Computed values

Within r²SCAN, BaCaSn (Pnma, #62) (at 300 kelvin) is found to have an a-axis lattice thermal conductivity of 1.5 W m⁻¹ K⁻¹, a lattice thermal conductivity along [010] of 1.8 W m⁻¹ K⁻¹ and a κ$_L$ along c of 1.5 W m⁻¹ K⁻¹.

Within r²SCAN, diamond (C) (at 600 kelvin) is found to have a lattice heat conductivity of 990 W m⁻¹ K⁻¹, an isotope-pure lattice thermal conductivity (LTC) of 1100 W m⁻¹ K⁻¹, a lattice thermal conductivity including grain-boundary scattering (100 nm grains) of 400 W m⁻¹ K⁻¹, a thermal diffusivity of the lattice of 210 mm²/s, a heat capacity at constant volume (C$_v$) of 4.69 MJ/(m³ K) and a heat-capacity-weighted anharmonic phonon linewidth as a percentage of frequency of 0.082.

CaZnGeO4 (Cmcm) (at 300 K) was studied in r²SCAN, where its lattice heat conductivity equals 11 W m⁻¹ K⁻¹, its isotope-pure lattice thermal conductivity (LTC) equals 12 W m⁻¹ K⁻¹, its lattice thermal conductivity including grain-boundary scattering (100 nm grains) equals 7.7 W m⁻¹ K⁻¹, its thermal diffusivity of the lattice equals 4.6 mm²/s, its heat capacity at constant volume (C$_v$) equals 2.48 MJ/(m³ K) and its heat-capacity-weighted anharmonic phonon linewidth as a percentage of frequency equals 1.9.

Within r²SCAN, AgGeSiP$_3$ (Cm, #8) (at 600 kelvin) is found to have an a-axis lattice thermal conductivity of 3.8 W m⁻¹ K⁻¹, a lattice thermal conductivity along [010] of 6.3 W m⁻¹ K⁻¹ and a κ$_L$ along c of 3.9 W m⁻¹ K⁻¹.

Ba$_3$MgPtO$_6$ (R$\bar{3}$c, #167) (at 300 kelvin) was studied in r²SCAN, where its a-axis lattice thermal conductivity equals 4.2 W m⁻¹ K⁻¹, its lattice thermal conductivity along [010] equals 4.2 W m⁻¹ K⁻¹ and its κ$_L$ along c equals 6.4 W m⁻¹ K⁻¹.

Within r²SCAN, NZP-type RbTi$_2$(PO$_4$)$_3$ (at 300 kelvin) is found to have an a-axis lattice thermal conductivity of 2.0 W m⁻¹ K⁻¹, a lattice thermal conductivity along [010] of 2.0 W m⁻¹ K⁻¹ and a κ$_L$ along c of 2.5 W m⁻¹ K⁻¹.

ordered Ga$_{0.25}$Al$_{0.75}$N (Pm, #6) (at 300 kelvin) was studied in r²SCAN, where its lattice heat conductivity equals 140 W m⁻¹ K⁻¹, its isotope-pure lattice thermal conductivity (LTC) equals 150 W m⁻¹ K⁻¹, its lattice thermal conductivity including grain-boundary scattering (100 nm grains) equals 42 W m⁻¹ K⁻¹, its thermal diffusivity of the lattice equals 59 mm²/s, its heat capacity at constant volume (C$_v$) equals 2.43 MJ/(m³ K) and its heat-capacity-weighted anharmonic phonon linewidth as a percentage of frequency equals 0.25.

Within r2SCAN+rVV10, ordered CdTe$_{0.5}$S$_{0.5}$ (R3m, #160) (at 300 kelvin) is found to have an a-axis lattice thermal conductivity of 3.7 W m⁻¹ K⁻¹, a lattice thermal conductivity along [010] of 3.7 W m⁻¹ K⁻¹ and a κ$_L$ along c of 3.2 W m⁻¹ K⁻¹.

Within r²SCAN, ZnSn(BO$_3$)$_2$ (R$\bar{3}$, #148) (at 600 kelvin) is found to have an a-axis lattice thermal conductivity of 5.4 W m⁻¹ K⁻¹, a lattice thermal conductivity along [010] of 5.4 W m⁻¹ K⁻¹ and a κ$_L$ along c of 4.1 W m⁻¹ K⁻¹.

Within r²SCAN, Ca$_5$Ga$_6$O$_{14}$ (Cmc2$_1$, #36) (at 300 kelvin) is found to have a lattice heat conductivity of 2.3 W m⁻¹ K⁻¹, an isotope-pure lattice thermal conductivity (LTC) of 2.3 W m⁻¹ K⁻¹, a lattice thermal conductivity including grain-boundary scattering (100 nm grains) of 1.8 W m⁻¹ K⁻¹, a thermal diffusivity of the lattice of 0.96 mm²/s, a heat capacity at constant volume (C$_v$) of 2.36 MJ/(m³ K) and a heat-capacity-weighted anharmonic phonon linewidth as a percentage of frequency of 3.0.

CaY$_2$Te$_2$Se$_2$ (P2/m, #10) (at 600 kelvin) was studied in r2SCAN+rVV10, where its a-axis lattice thermal conductivity equals 2.3 W m⁻¹ K⁻¹, its lattice thermal conductivity along [010] equals 2.6 W m⁻¹ K⁻¹ and its κ$_L$ along c equals 1.6 W m⁻¹ K⁻¹.

Within r2SCAN+U, TmCrTeO$_6$ (P$\bar{3}$1c, #163) (at 600 kelvin) is found to have an a-axis lattice thermal conductivity of 6.5 W m⁻¹ K⁻¹, a lattice thermal conductivity along [010] of 6.5 W m⁻¹ K⁻¹ and a κ$_L$ along c of 5.5 W m⁻¹ K⁻¹.